KFe2S2 [I4/mmm] by r²SCAN shifted to the HSE06 gap → calculated absorption onset relative to the band gap 0.07 eV, photon energy at which the direct absorption coefficient reaches 10 μm⁻¹ 1.84 eV, maximum theoretical PV efficiency for a 0.5-micrometer-thick absorber (direct absorption only) 29.2 %
DyRh2Si2 [I4/mmm] by r²SCAN → average volume per atom 16.2 Å³ per atom
Fr3LaNb2O8 [P-3m1] by r²SCAN → electron DOS mass mde 0.41 m_0, conduction band effective density of states Nc at 300 K 6.5e+18 per cm³, spacing of the two lowest CBs 0.08 eV, effective hole mass 5.9 m_0, valence-band density-of-states effective mass 13 m_0, hole effective density of states (Nv) at 300 K 1.2e+21 per cm³
KPbF3 [P2_13] by r²SCAN → 2p orbital population per F atom (occupied states) 5.7, F 2p-band center vs. VBM (occupied states) -2.65 eV
chlorothionite (K2Cu(SO4)Cl2) by r²SCAN+U → magnetic moment 0.10 μB/atom
Ta7Ir [I4/mmm] by HSE → lowest zone-centre optic mode frequency (negative when imaginary) 110.2 cm⁻¹
beta-mercurous molybdate by r²SCAN+SOC → hole-band spin splitting 0.00 meV, VB spin-splitting coefficient α 0.00 eV Å, conduction band spin-splitting energy 0.00 meV, conduction-band spin-splitting constant α 0.00 eV Å
YGa on CdS(0001) by r²SCAN with HSE06 band edges (remark: this method failed its lab check) → Schottky barrier height for electrons -0.66 eV, Schottky barrier height for holes 2.82 eV